At the r2SCAN shifted to the HSE06 gap + spin-orbit coupling level, Bi4Te3Se3 in Cm shows a refractive index at 589 nm for light polarized along c of 4.60, an index of refraction along b at a wavelength of 589 nm of 4.63 and a refractive index at 589 nm normal to the bc plane of 5.40. At the r2SCAN with HSE06 band edges level, a V_{F} center in orthorhombic potassium calcium trifluoride in Pnma (4c site (0.47, 0.25, 0.58), most favorable growth conditions for this defect) shows a formation energy for EF in the middle of the band gap of -1.37 eV. According to DFT-HSE06, Th2NAsO in Cm has a ΔE vs. P3m1 order of 0.253 meV atom⁻¹. According to r2SCAN+rVV10 shifted to the HSE06 gap, Ba2InTiTe5 in Cmc21 has a n (E ∥ a, λ = 589 nm) of 3.92, an index of refraction along b at a wavelength of 589 nm of 3.36 and a refractive index at 589 nm for light polarized along c of 3.50.